{"formula": "ScIrZnGa", "sg": "No. 216", "xc": "r2SCAN meta-GGA", "cell volume V [Å³]": 241.0, "number of formula units Z": 4}
{"formula": "LaCo", "sg": "No. 166", "xc": "HSE06 hybrid DFT", "volume of the conventional unit cell (hexagonal axes) [Å³]": 303.1, "number of atoms in the cell": 12}
{"formula": "Ag3UO4", "sg": "No. 139", "xc": "HSE06 hybrid DFT", "cell volume (Z = 2) [Å³]": 239.2}
{"formula": "ZrNiIr2", "sg": "P4/mmm", "xc": "r2SCAN meta-GGA", "unit cell volume (Z = 1) [Å³]": 58.84}
{"formula": "Ti3VCr2N6", "sg": "No. 12", "xc": "r2SCAN meta-GGA", "unit-cell volume [Å³]": 222.0, "number of formula units Z": 2}
{"formula": "ordered In0.5Ga0.5N", "sg": "No. 187", "xc": "PET-OMAD-S (machine-learned potential)", "unit cell volume [Å³]": 52.44, "number of atoms in the cell": 4}
{"formula": "HgZn4S3Se2", "sg": "No. 44", "xc": "Stillinger-Weber (force field)", "volume of the conventional unit cell [Å³]": 441.5, "number of formula units Z": 2, "volume per atom [Å³]": 22.07}
{"formula": "Mn2ZrSnO6", "sg": "No. 146", "xc": "MACE-MPA-0 (machine-learned potential)", "unit-cell volume (hexagonal axes) [Å³]": 383.3, "number of formula units Z": 3}
{"formula": "WVGeSi3", "sg": "No. 8", "xc": "r2SCAN meta-GGA", "unit cell volume [Å³]": 161.5, "number of formula units Z": 2}
{"formula": "Sr2Ni2InSn5", "sg": "No. 38", "xc": "HSE06 hybrid DFT", "conventional cell volume (Z = 2) [Å³]": 488.1, "volume per atom [Å³]": 24.41}
{"formula": "CuPt", "sg": "No. 221", "xc": "PET-MAD-S 1.6 (machine-learned potential)", "cell volume [Å³]": 27.03, "number of atoms in the cell": 2, "volume per atom [Å³]": 13.52}
{"formula": "Hf2GeN", "sg": "No. 194", "xc": "r2SCAN+rVV10", "cell volume V [Å³]": 120.2, "number of formula units Z": 2}
{"formula": "ScMgCu4Ga2", "sg": "No. 123", "xc": "r2SCAN meta-GGA", "unit cell volume [Å³]": 113.1, "number of formula units Z": 1}
{"formula": "ScFeO3", "sg": "No. 167", "xc": "DFT (PBEsol)", "cell volume V (hexagonal axes) [Å³]": 282.0, "number of atoms in the cell": 30}
{"formula": "Zr2Te3Cl4", "sg": "No. 8", "xc": "r2SCAN+D4", "conventional cell volume (18 atoms) [Å³]": 518.9}
{"formula": "body-centered cubic aluminum", "xc": "DFT (PBEsol)", "cell volume (2 atoms) [Å³]": 33.18}
{"formula": "TiNbSiGe", "sg": "No. 47", "xc": "DFT (PBEsol)", "volume of the unit cell (Z = 2) [Å³]": 123.8}
{"formula": "Zn2GaSbO6", "sg": "No. 146", "xc": "r2SCAN meta-GGA", "cell volume (hexagonal axes) [Å³]": 312.9, "number of formula units Z": 3, "volume per atom [Å³]": 10.43}
{"formula": "Cu2HfBr6", "sg": "R-3", "xc": "SevenNet-0 (machine-learned potential)", "cell volume (hexagonal axes) [Å³]": 822.7, "number of formula units Z": 3}
{"formula": "zinc cyanamide", "sg": "No. 122", "xc": "HSE06 hybrid DFT", "volume of the unit cell [Å³]": 429.9, "number of formula units Z": 8, "volume per atom [Å³]": 13.43}
{"formula": "ordered Ba0.5Sr1.5MgSbAs", "sg": "No. 8", "xc": "r2SCAN meta-GGA", "unit cell volume (20 atoms) [Å³]": 653.7, "volume per atom [Å³]": 32.69}
{"formula": "CoAuAs2S2", "sg": "No. 4", "xc": "DFT (PBE)", "conventional cell volume [Å³]": 207.3, "number of atoms in the cell": 12}
{"formula": "LiAgF2", "sg": "No. 31", "xc": "r2SCAN meta-GGA", "unit cell volume [Å³]": 102.0, "number of atoms in the cell": 8}
{"formula": "TiV5Cr2", "sg": "No. 139", "xc": "r2SCAN meta-GGA", "unit cell volume (16 atoms) [Å³]": 209.4}